formula, symmetry, case, method, remark, result
tetragonal MgZr2Sn, I4/mmm, -, r2SCAN, -, V/N 21.7 Å³ per atom
rhombohedral Ba3YRhO6, R-3c, electrons in the conduction band, r2SCAN + SOC, -, S at carrier concentration 1e+18 cm⁻³ and T = 600 K -786 μV/K; S at carrier concentration 1e+19 cm⁻³ and T = 600 K -588 μV/K; S at carrier concentration 1e+20 cm⁻³ and T = 600 K -389 μV/K; S at carrier concentration 1e+21 cm⁻³ and T = 600 K -193 μV/K
MnSc2O4, Fd-3m, -, r2SCAN+U, -, theoretical E_gap 3.50 eV
cubic La4PdIn12, Im-3m, -, r2SCAN, -, average energy of a set of vacancies 1.12 eV
Cs2Cu3NiF10, P-1, -, r2SCAN+U, -, total magnetic moment per atom 0.06 μB per atom
monoclinic Sn2WF8, C2/m, -, r2SCAN+U+rVV10, -, mean Bader basin volume V_Bader of Sn 22.2 Å^3; mean Bader basin volume V_Bader of W 11.3 Å^3; mean Bader basin volume V_Bader of F 15.5 Å^3
"Sr0.5Ca0.5SnO3/LaGa0.5Sc0.5O3 heterojunction, strained to SrZr0.5Ti0.5O3 (001)", -, -, a dielectric-dependent hybrid + SOC, -, VBM of the first layer relative to the second layer -0.735 eV; theoretical Eg(first layer) 4.596 eV; theoretical Eg(second layer) 6.485 eV
tetragonal Heusler Rh2CoSb, -, -, HSE06, -, theoretical E_gap 0.00 eV
monoclinic Pd4Ni3Sn2, C2/m, -, HSE06, -, V/N 14.4 Å³ per atom
orthorhombic BaTm2ZnO5, Pnma, -, r2SCAN, without LO-TO splitting, top zone-centre optical mode 619 1/cm
triclinic C13H15NO, P-1, -, r2SCAN+rVV10, -, minimum hydrogen–nitrogen bond distance d_min 1.03 Å; minimum carbon–hydrogen bond distance d_min 1.09 Å; minimum carbon–oxygen bond distance d_min 1.24 Å; dNN(C–C) 1.38 Å
cubic ordered Ta0.75Nb0.25CoGe, P-43m, -, LDA, -, transverse sound velocity vt of the polycrystalline aggregate 3.222 km/s; elastic-constant Debye temperature TD 436.9 K
Y7Cu16Sc8GaTe32, Cm, -, HSEsol, -, total magnetic moment per atom 0.00 μB per atom
TlGd2Cu3S5, Cmcm, -, r2SCAN, -, minimum copper–sulfur bond distance d_min 2.33 Å; minimum gadolinium–sulfur bond distance d_min 2.68 Å; minimum thallium–sulfur bond distance d_min 3.26 Å
vacancy-ordered double perovskite Rb2TiI6, -, -, r2SCAN+rVV10, -, distance to the convex hull 0.0 meV/atom; cohesive energy 2.96 eV atom⁻¹; theoretical density 4.54 g/cc; ΔHf (incl. SOC) -1.246 eV atom⁻¹
hexagonal LaMgZn4, P6/mmm, -, r2SCAN, -, zz component of the La electric-field-gradient tensor in its principal axis system -3.45 ×10²¹ V/m²; η of the EFG at La 0.00; size of the La NMR quadrupolar coupling CQ 17.2 MHz; highest-frequency La NQR line 3.68 MHz; zz component of the Mg electric-field-gradient tensor in its principal axis system -0.32 ×10²¹ V/m²; η of the EFG at Mg 0.00